formula & symmetry & system & method & remark & result \\
\hline
Zn4P6ON12 & I-43m & C-on-N substitution (C_N) & r2SCAN with HSE06 band edges & - & photoluminescence linewidth at 300 K for recombination of a valence-band hole with the defect in charge state -1 0.64 eV \\
double perovskite Ba2DySbO6 & - & Mg-on-Dy substitution (Mg_Dy) & r2SCAN with HSE06 band edges & - & emission linewidth at 300 K for electron capture by the 0 charge state 0.62 eV \\
ordered inverse spinel zinc orthostannate & P4_122 & O self-interstitial (O_i) & HSE & - & emission linewidth at 300 K for electron capture by the +1 charge state 0.89 eV \\
tetragonal perovskite strontium stannate & - & Li-on-Sr substitution (Li_Sr) & r2SCAN with HSE06 band edges & - & emission linewidth at 300 K for electron capture by the 0 charge state 0.62 eV \\
ordered CuIn0.5Al0.5S2 & I-4 & Sn-on-In substitution (Sn_In) & r2SCAN with HSE06 band edges & - & photoluminescence linewidth at 300 K for recombination of a valence-band hole with the defect in charge state 0 0.36 eV \\
BaCu2GeS4 & P3_121 & Ba-on-Cu antisite defect (Ba_Cu) & r2SCAN with HSE06 band edges & further charges may be stable & photoluminescence linewidth at 300 K for recombination of a valence-band hole with the defect in charge state -1 0.38 eV \\
ordered MgBr0.5Cl1.5 & R-3m & Al-on-Mg substitution (Al_Mg), 9e site (0.5, 0, 0) & r2SCAN+rVV10 with HSE06 band edges & - & photoluminescence linewidth at 300 K for recombination of a valence-band hole with the defect in charge state 0 0.65 eV \\
m-zirconia & - & Cr interstitial (Cr_i) & HSE & further charges may be stable & emission linewidth at 300 K for electron capture by the +3 charge state 0.77 eV \\
trirutile-type magnesium tantalate & - & Mg-on-Ta antisite defect (Mg_Ta) & r2SCAN with HSE06 band edges & further charges may be stable & emission linewidth at 300 K for electron capture by the -2 charge state 0.83 eV \\
Sr2SnS4 & Ama2 & Sr on Sn's site & r2SCAN+rVV10 with HSE06 band edges & - & emission linewidth at 300 K for electron capture by the +2 charge state 0.70 eV \\
Nb2Se9 & P-1 & F-on-Se substitution (F_Se), crystallographic site 2i, (x, y, z) = (0.23, 0.43, 0.09) & r2SCAN+rVV10 with HSE06 band edges & further charges may be stable & emission linewidth at 300 K for electron capture by the 0 charge state 0.26 eV \\
Ca3Zn3Te2O12 & Ia-3d & N on O's site & r2SCAN with HSE06 band edges & - & photoluminescence linewidth at 300 K for recombination of a valence-band hole with the defect in charge state -1 0.62 eV \\
garnet-type Ca3In2Si3O12 & - & Al-on-Si substitution (Al_Si) & r2SCAN with HSE06 band edges & further charges may be stable & emission linewidth at 300 K for electron capture by the 0 charge state 0.75 eV \\
Y3ScO6 & Cmc21 & O vacancy, site 8b at 0.16 0.01 0.27 & r2SCAN with HSE06 band edges & - & photoluminescence linewidth at 300 K for recombination of a valence-band hole with the defect in charge state +1 0.68 eV \\
Sr2ScGaO5 & Ima2 & Mg on Ga's site & r2SCAN with HSE06 band edges & further charges may be stable & emission linewidth at 300 K for electron capture by the 0 charge state 0.65 eV \\
Sr2GeO4 (strontium orthogermanate) & P2_1/c & N-on-O substitution (N_O), 4e site (0.28, 0.52, 0.06) & r2SCAN with HSE06 band edges & - & photoluminescence linewidth at 300 K for recombination of a valence-band hole with the defect in charge state -1 0.66 eV \\
HfGe2O6 & C2/c & Cl-on-O substitution (Cl_O), on the 8f position with (x, y, z) = (0.13, 0.49, 0.95) & r2SCAN with HSE06 band edges & - & photoluminescence linewidth at 300 K for recombination of a valence-band hole with the defect in charge state -1 0.73 eV \\
BaSi4O9 & P321 & Si self-interstitial (Si_i) & r2SCAN with HSE06 band edges & - & photoluminescence linewidth at 300 K for recombination of a valence-band hole with the defect in charge state +3 1.03 eV \\
SrWO4 (strontium tungstate) & P4/nbm & N-on-O substitution (N_O) & r2SCAN with HSE06 band edges & further charges may be stable & emission linewidth at 300 K for electron capture by the 0 charge state 0.71 eV \\
2H-silicon carbide & P6_3mc & Ti-on-Si substitution (Ti_Si) & HSE & - & photoluminescence linewidth at 300 K for recombination of a valence-band hole with the defect in charge state -1 0.44 eV \\
monoclinic HfO2 & P21/c & C on Hf's site & r2SCAN with HSE06 band edges & - & photoluminescence linewidth at 300 K for recombination of a valence-band hole with the defect in charge state -2 1.00 eV \\
wolframite InTaO4 & P2/c & interstitial H & r2SCAN with HSE06 band edges & - & photoluminescence linewidth at 300 K for recombination of a valence-band hole with the defect in charge state 0 0.66 eV \\
Si2(CN2)N2 & Aea2 & B-on-C substitution (B_C) & HSE & further charges may be stable & emission linewidth at 300 K for electron capture by the 0 charge state 0.65 eV \\
ordered Mg0.125Cd0.875Te & F-43m & Fe-on-Mg substitution (Fe_Mg) & r2SCAN+rVV10 with HSE06 band edges & - & emission linewidth at 300 K for electron capture by the +1 charge state 0.20 eV \\
LaSbS2Br2 & P2_1/c & Sb-on-La antisite defect (Sb_La), 4e site (0.38, 0.62, 0.26) & r2SCAN+rVV10 with HSE06 band edges & further charges may be stable & photoluminescence linewidth at 300 K for recombination of a valence-band hole with the defect in charge state -1 0.47 eV \\
defect chalcopyrite zinc gallium selenide & - & N-on-Se substitution (N_Se) & r2SCAN with HSE06 band edges & further charges may be stable & emission linewidth at 300 K for electron capture by the 0 charge state 0.36 eV \\
Sr4Hf3SnO12 & P-1 & Sb-on-Sn substitution (Sb_Sn) & r2SCAN with HSE06 band edges & - & photoluminescence linewidth at 300 K for recombination of a valence-band hole with the defect in charge state -1 0.72 eV \\
SnGe3O8 & Immm & Al on Sn's site & HSE & further charges may be stable & emission linewidth at 300 K for electron capture by the 0 charge state 0.77 eV \\
Zn4O(AsO4)2 & P2_1/c & Mo-on-As substitution (Mo_As), 4e site (0.34, 0.5, 0.73) & r2SCAN with HSE06 band edges & further charges may be stable & photoluminescence linewidth at 300 K for recombination of a valence-band hole with the defect in charge state 0 0.67 eV \\
Cs2Ni3S4 & P6_3/mmc & Pm-on-Ni substitution (Pm_Ni) & r2SCAN+rVV10 with HSE06 band edges & - & photoluminescence linewidth at 300 K for recombination of a valence-band hole with the defect in charge state 0 0.33 eV \\
Dy4Te3S4 & C2/m & Te vacancy defect (Vac_Te), crystallographic site 4i, (x, y, z) = (0.37, 0, 0.63) & r2SCAN+rVV10 with HSE06 band edges & further charges may be stable & photoluminescence linewidth at 300 K for recombination of a valence-band hole with the defect in charge state -2 0.33 eV \\
ZnMoTeO6 & P2_12_12 & F-on-O substitution (F_O), 4c position, (x, y, z) = (0.22, 0.67, 0.11) & r2SCAN+rVV10 with HSE06 band edges & - & photoluminescence linewidth at 300 K for recombination of a valence-band hole with the defect in charge state 0 0.66 eV \\